Compound & Functional & Mean linear thermal expansivity at T = 300 K from fully quasi-harmonic HSE06 phonons [10⁻⁶/K] & HSE06 share of the thermal expansion from γ > 0 modes offset by γ < 0 modes at 300 K [%] \\
\hline
zinc-blende MnS & DFT-HSE06 & 3.6 & 57 \\